First-principles data

Formula & Symmetry & System & Method & Remark & Result \\
\hline
rhombohedral Cd3HgCl8 & R-3m & V(Cd) defect & r²SCAN+rVV10 with HSE06 band edges & - & ZPL (e⁻ capture at q = -1) 1.88 eV; relaxation energy for electron capture in charge state -1 1.68 eV; ⟨ħω⟩ (e⁻ capture, initial q = -1) 23 meV; lower bound on the electron–phonon coupling strength (Huang–Rhys S) for electron capture at defect charge -1 71.6; classical barrier for nonradiative electron capture in the -1 charge state 0.01 eV \\
tetragonal MoCu2S4 & P-42m & vanadium-for-Cu substitution & r²SCAN+rVV10 with HSE06 band edges & further charges may be stable & ZPL (e⁻ capture at q = +1) 1.35 eV; relaxation energy for electron capture in charge state +1 0.03 eV; emission peak energy for radiative electron capture in charge state +1 1.32 eV; emission linewidth at 300 K for electron capture by the +1 charge state 0.09 eV \\